Computed values

We ran DFT-r2SCAN on VPdPtAu (space group P4mm, #99) and found that its E_f is -0.32 eV/atom.
When Sc5PdIn4 (space group P4/mmm, #123) is calculated with DFT-r2SCAN, the atomic volume is 21.5 Å³/atom.
When Ba3STe2 (space group I4/mmm, #139) is calculated with DFT-HSE06, the E_f is -2.08 eV/atom.
We ran DFT-r2SCAN on neutral Cu at an interstitial site in CdZn5S5Se (space group R3, #146) (relative to the pure elements, supercell of 24 atoms) and found that its formation energy is 2.93 eV.
We ran DFT-HSE06 on the (001) surface plane of V2P4S13 (space group P-1, #2) (terminated by S over S, from the bulk band edges) and found that its surface electron affinity is 5.18 eV.
When TiO (space group P-62m, #189) is calculated with DFT-r2SCAN, the bulk modulus B is 233 GPa.
When MgIrZn4 (space group P6/mmm, #191) is calculated with DFT-r2SCAN, the atomic volume is 14.4 Å³/atom.
We ran DFT-r2SCAN on Y4Ag2InAl (space group R-3m, #166) and found that its Y–Ag nearest-neighbor distance is 3.10 Å, its Y–Al nearest-neighbor distance is 3.13 Å and its Y–In nearest-neighbor distance is 3.20 Å.
When NbNiAl (space group I4mm, #107) is calculated with DFT-r2SCAN, the average interband ε₂ between 800 and 2500 nm is 37.
We ran DFT-r2SCAN on MnPd11 (space group Immm, #71) and found that its E_f is -0.13 eV/atom.
We ran r²SCAN with spin–orbit coupling on holes in the valence band of kyanite (Al2SiO5) and found that its max. power factor/τ (T = 300 K) is 12 ×10¹⁰ W/(m K² s), its max. power factor/τ (T = 600 K) is 19 ×10¹⁰ W/(m K² s) and its max. power factor/τ (T = 900 K) is 22 ×10¹⁰ W/(m K² s).
We ran DFT-r2SCAN on Zr2Pt9In (space group P4/mmm, #123) and found that its real part of the dielectric constant at a wavelength of 633 nm is 11 and its ε_2 at 633 nm is 39.